| formula | space group | theory | result |
|---|---|---|---|
| cubic SnMnCs₂Cl₆ | Fm-3m, #225 | r2SCAN+U+rVV10 | density-of-states mass of conduction electrons 1.3 mₑ; CB effective density of states at 300 K 3.7e+19 per cm³; energy of the next same-spin conduction band above the lowest conduction band 0.35 eV; effective mass of holes 1.2 mₑ; hole density-of-states effective mass 2.3 mₑ; effective DOS Nv (T = 300 K) 8.7e+19 per cm³ |
| La2NiTiO6 | R-3 | r2SCAN+U | density-of-states mass of conduction electrons 16 mₑ; CB effective density of states at 300 K 1.6e+21 per cm³; energy of the next same-spin conduction band above the lowest conduction band 0.00 eV; effective mass of holes 3.6 mₑ; hole density-of-states effective mass 4.5 mₑ; effective DOS Nv (T = 300 K) 2.4e+20 per cm³ |
| tetragonal KF₄ | P4/mbm, #127 | r2SCAN | density-of-states mass of conduction electrons 2.5 mₑ; CB effective density of states at 300 K 9.6e+19 per cm³; energy offset of the second conduction band from the first 0.00 eV; effective mass of holes 7.5 mₑ; hole density-of-states effective mass 10 mₑ; effective DOS Nv (T = 300 K) 8.2e+20 per cm³ |
| orthorhombic PtRb₂FrO₄ | Immm, #71 | r2SCAN | density-of-states mass of conduction electrons 18 mₑ; CB effective density of states at 300 K 2e+21 per cm³; energy of the next same-spin conduction band above the lowest conduction band 0.00 eV; effective mass of holes 23 mₑ; hole density-of-states effective mass 18 mₑ; effective DOS Nv (T = 300 K) 1.9e+21 per cm³ |
| rhombohedral InTl₂SbCl₆ | R3, #146 | r2SCAN+rVV10 | density-of-states mass of conduction electrons 4.5 mₑ; CB effective density of states at 300 K 2.4e+20 per cm³; energy offset of the second conduction band from the first 0.16 eV; effective mass of holes 1.5 mₑ; hole density-of-states effective mass 1.4 mₑ; effective DOS Nv (T = 300 K) 4.1e+19 per cm³ |
| RbCdTiCl6 | Cc | r2SCAN+U+rVV10 | density-of-states mass of conduction electrons 12 mₑ; CB effective density of states at 300 K 9.8e+20 per cm³; energy of the next same-spin conduction band above the lowest conduction band 0.00 eV; separation between the spin-up and spin-down conduction band minima 0.60 eV; effective mass of holes 9.8 mₑ; hole density-of-states effective mass 7.7 mₑ |
| cubic PuCrBa₂O₆ | Fm-3m, #225 | r2SCAN+U | density-of-states mass of conduction electrons 37 mₑ; CB effective density of states at 300 K 5.6e+21 per cm³; energy of the next same-spin conduction band above the lowest conduction band 0.56 eV; separation between the spin-up and spin-down conduction band minima 0.33 eV; effective mass of holes 2.5 mₑ; hole density-of-states effective mass 7.2 mₑ |
| ZnCO3 | Pnma | r2SCAN | density-of-states mass of conduction electrons 2.5 mₑ; CB effective density of states at 300 K 1e+20 per cm³; energy offset of the second conduction band from the first 0.00 eV; effective mass of holes 3.9 mₑ; hole density-of-states effective mass 11 mₑ; effective DOS Nv (T = 300 K) 9.2e+20 per cm³ |
| monoclinic VZnF₅ | P2₁/c, #14 | r2SCAN+U | density-of-states mass of conduction electrons 18 mₑ; CB effective density of states at 300 K 2e+21 per cm³; energy of the next same-spin conduction band above the lowest conduction band 0.00 eV; separation between the spin-up and spin-down conduction band minima 1.25 eV; effective mass of holes 31 mₑ; hole density-of-states effective mass 18 mₑ |
| tetragonal PdLu₂BaO₅ | P4/mbm, #127 | r2SCAN | density-of-states mass of conduction electrons 8.1 mₑ; CB effective density of states at 300 K 5.7e+20 per cm³; energy offset of the second conduction band from the first 0.00 eV; effective mass of holes 2.9 mₑ; hole density-of-states effective mass 4.3 mₑ; effective DOS Nv (T = 300 K) 2.2e+20 per cm³ |
| orthorhombic calcium magnesium oxide | Pmmn, #59 | r2SCAN | density-of-states mass of conduction electrons 1.6 mₑ; CB effective density of states at 300 K 5.1e+19 per cm³; energy offset of the second conduction band from the first 0.00 eV; effective mass of holes 1.6 mₑ; hole density-of-states effective mass 2.1 mₑ; effective DOS Nv (T = 300 K) 7.5e+19 per cm³ |
| tetragonal Zn₂TlNaF₆ | P4/mmm, #123 | r2SCAN | density-of-states mass of conduction electrons 0.60 mₑ; CB effective density of states at 300 K 1.2e+19 per cm³; energy offset of the second conduction band from the first 1.75 eV; effective mass of holes 1.6 mₑ; hole density-of-states effective mass 4.5 mₑ; effective DOS Nv (T = 300 K) 2.4e+20 per cm³ |